(010)-oriented Zn₂Cd₃TeSe₄ surface (Imm2), CdSe termination above Zn, from the bulk band edges by r2SCAN+rVV10 -> surface ionization potential (IP) 5.4 eV